| Crystal | Space group | System | Method | Electronic heat capacity coefficient γ [mJ/(mol K²)] |
|---|---|---|---|---|
| vanadium molybdenum oxide (V2MoO6) | #162 | (0001) plane strained biaxially by +1.2% | PBEsol+DMFT | 121.14 |
| aluminum nickel phosphide (AlNiP) | #129 | - | PBEsol+DMFT | 0.810 |
| intermetallic YHfNi2 | #123 | - | PBEsol+DMFT | 10.232 |
| D022 Al3Nb | #139 | - | PBEsol+DMFT | 1.648 |
| TiPd2Sn | - | (100) film, about 8 Å thick ({110} on the underlying tetragonal axes), with Rh for the outermost Pd | PBEsol+DMFT | 20.876 |
| intermetallic TiRhCu2 | #139 | (100) surface plane, d_slab = 3.6 Å | PBEsol+DMFT | 9.884 |
| intermetallic Ti3W | #63 | - | PBEsol+DMFT | 15.176 |
| molybdenum rhenium gallium carbide (MoReGaC) | #164 | lattice parameters set to MoMnGaC values | PBEsol+DMFT | 6.848 |
| lanthanum palladium zinc antimonide (La2Pd3ZnSb4) | #115 | lattice parameters set to La2Ni3ZnSb4 values | PBEsol+DMFT | 5.86 |
| intermetallic Fe3CoMn2 | #12 | (001) plane strained biaxially by +0.8% | PBEsol+DMFT | 51.840 |
| intermetallic ZnOsPd6 | #123 | - | PBEsol+DMFT | 16.696 |
| intermetallic Co2Pt2Ni3 | #166 | [1-100] axis strained uniaxially by -1.2% | PBEsol+DMFT | 137.48 |
| intermetallic CoPt2Ni3 | #47 | at 4 GPa | PBEsol+DMFT | 76.62 |
| ZrNbSi2 | P-6m2 | at 5 GPa | PBEsol+DMFT | 4.936 |
| nickel arsenide (Ni5As2) | #72 | (010) surface plane, d_slab = 11.2 Å | PBEsol+DMFT | 15.855 |
| BaSrRhGe | R3m | - | PBEsol+DMFT | 14.556 |